Calculated properties

* ScAl2N3 in P63mc: GGA-PBE volume of the conventional unit cell 143.0 Å³, number of atoms in the cell 12
* MoRu2Al in P4/mmm: SevenNet-0 (machine-learned potential) volume of the conventional unit cell (4 atoms) 57.11 Å³